Simulation summary

trirutile cobalt tantalate was studied in r2SCAN0, where its cell volume equals 203.4 Å³ and its number of atoms in the cell equals 18.
Mg2S5Te2Zn5 in R3m, #160 was studied in PET-OMat-S (machine-learned potential), where its cell volume (hexagonal axes, Z = 3) equals 991.6 Å³.
Within r²SCAN, tantalum dihydride in Fm-3m, #225 is found to have a conventional cell volume of 91.80 Å³ and a number of atoms in the cell of 12.
Within r²SCAN, BCNiSc in P4/nmm, #129 is found to have a unit-cell volume of 84.96 Å³, a number of atoms in the cell of 8 and a volume per atom of 10.62 Å³.
Within DFT-LDA, A-type lanthanum oxide is found to have a conventional cell volume (Z = 1) of 77.91 Å³.
Within r²SCAN, La2AcTaNb2O12 in Cmc21 is found to have a unit-cell volume (72 atoms) of 997.9 Å³ and a volume per atom of 13.86 Å³.
NiSn2Zn in P-3m1, #164 was studied in GGA-PBEsol, where its unit cell volume equals 74.75 Å³ and its number of atoms in the cell equals 4.
Mn2RhGe in I-4m2 was studied in r²SCAN, where its volume of the conventional unit cell (Z = 2) equals 111.6 Å³.
Within r2SCAN+rVV10, CoGe3La in I4mm, #107 is found to have a conventional cell volume of 183.7 Å³, a number of atoms in the cell of 10 and a volume per atom of 18.37 Å³.
Within r2SCAN+rVV10, Br3La14P12 in I4/m, #87 is found to have a volume of the conventional unit cell (58 atoms) of 1666 Å³.
Within r²SCAN, barium cerium(IV) phosphate in C2, #5 is found to have a conventional cell volume of 341.3 Å³, a number of formula units Z of 2 and a volume per atom of 14.22 Å³.
Within vdW-DF-cx, LiSb2Sn2 in R-3m, #166 is found to have a cell volume (hexagonal axes) of 403.8 Å³, a number of formula units Z of 3 and a volume per atom of 26.92 Å³.
Within r²SCAN, rutile germanium dioxide is found to have a unit cell volume (6 atoms) of 56.07 Å³ and a volume per atom of 9.346 Å³.
Within GGA-PBEsol, In2KOP2Rb in I4mm, #107 is found to have a unit cell volume of 331.6 Å³ and a number of atoms in the cell of 14.
Within GGA-PBE, lithium arsenate in I4/mmm, #139 is found to have a cell volume V of 141.7 Å³ and a number of formula units Z of 2.
HT-clinoenstatite magnesium metasilicate was studied in GGA-PBE, where its unit cell volume (40 atoms) equals 445.4 Å³ and its volume per atom equals 11.14 Å³.
Within r²SCAN, HfTcN in P4/nmm is found to have a conventional cell volume (6 atoms) of 75.72 Å³.
Within r²SCAN, Cu5Pd4 in I4/mmm, #139 is found to have a cell volume V of 236.3 Å³ and a number of formula units Z of 2.
Within GGA-PBEsol, Ni5Zn in P-62m, #189 is found to have a cell volume V (6 atoms) of 64.36 Å³.
Within vdW-DF2, Ag2BaPt3 in P6/mmm, #191 is found to have a cell volume V of 139.1 Å³ and a number of formula units Z of 1.
AlMo4Ti in C2/m, #12 was studied in GGA-PBEsol, where its cell volume (12 atoms) equals 183.1 Å³.
CuHfKSe3 in P2_1/m, #11 was studied in r2SCAN+rVV10, where its volume of the conventional unit cell equals 291.6 Å³, its number of atoms in the cell equals 12 and its volume per atom equals 24.30 Å³.
Within r²SCAN, silica in I4/m, #87 is found to have a cell volume (Z = 8) of 226.0 Å³ and a volume per atom of 9.416 Å³.
Within vdW-DF3-opt1, HfRh3Ti2 in P4/mmm, #123 is found to have a volume of the unit cell of 91.94 Å³, a number of atoms in the cell of 6 and a volume per atom of 15.32 Å³.
Within PET-MAD-S 1.6+D3(BJ) (machine-learned potential), MgS4TeZn4 in R3m, #160 is found to have a volume of the conventional unit cell (hexagonal axes, 30 atoms) of 645.7 Å³.
copper germanide in Pm-3m, #221 was studied in r²SCAN, where its unit cell volume equals 49.57 Å³ and its number of atoms in the cell equals 4.
AlAu in R-3m, #166 was studied in r²SCAN, where its unit cell volume (hexagonal axes) equals 100.7 Å³ and its number of formula units Z equals 3.
Within GGA-PBE, Mg3ZnO4 in I4/mmm is found to have a cell volume V of 155.7 Å³, a number of atoms in the cell of 16 and a volume per atom of 9.733 Å³.
Within PET-OMat-S (machine-learned potential), Au2Ba2LuTe6Y in C2/m, #12 is found to have a cell volume of 780.5 Å³ and a number of atoms in the cell of 24.
BiRbS2 in R-3m, #166 was studied in DFT-LDA, where its cell volume (hexagonal axes, Z = 3) equals 324.4 Å³ and its volume per atom equals 27.04 Å³.
Within GGA-PBEsol, Heusler NbCo2Al in Fm-3m is found to have a unit cell volume of 204.5 Å³, a number of atoms in the cell of 16 and a volume per atom of 12.78 Å³.
BCNa in P-6m2, #187 was studied in PET-OMat-S (machine-learned potential), where its volume of the conventional unit cell (3 atoms) equals 28.94 Å³.